First-principles data

With DFT-PBEsol, we obtain for Ti2GeO2 in Pmmn, #59 a volume of 11 A^3/atom.